DFT results

crystal & space group & case & method & phonon frequency below which 50% of the heat is carried [cm^-1] & phonon frequency below which 90% of the heat is carried [cm^-1] \\
\hline
La2ZrO5 & Pnma & at 300 K & r2SCAN & 48 & 348 \\
magnesium dititanate (MgTi2O5) & C2/c & 600 K & r2SCAN & 96 & 312 \\
CaNi2O4 & P2/c & 600 K & r²SCAN+U & 83 & 243 \\
Se2S & C2 & 600 K & r²SCAN+rVV10 & 43 & 97 \\
Ho2SiO4S & Pbcm & 600 K & r2SCAN & 60 & 308 \\
Zr3AlC2 MAX phase & P63/mmc & at 300 K & r2SCAN & 72 & 204 \\
Cu2MgSiSe4 & I-42m & 600 K & r2SCAN & 30 & 83 \\
tantalum oxytrifluoride (TaOF3) & Cmcm & 300 K & r²SCAN+rVV10 & 80 & 280 \\
ZnInAsSe & R3m & 600 K & r²SCAN+rVV10 & 38 & 78 \\
AgAlCr4Se8 & F-43m & at 600 K & r2SCAN & 29 & 95 \\
CsDyZnSe3 & Cmcm & 600 K & r²SCAN+rVV10 & 39 & 105 \\
Ba2HfTiO6 & P4mm & 300 K & r2SCAN & 74 & 279 \\
spinel zinc gallate & Fd-3m & 300 K & r2SCAN & 59 & 149 \\
Zn3MnS4 & P3m1 & 300 K & r2SCAN & 50 & 99 \\
BaEr2Se4 & Pnma & 600 K & r²SCAN+rVV10 & 39 & 90 \\
huntite-type yttrium gallium borate & - & 600 K & r2SCAN & 103 & 297 \\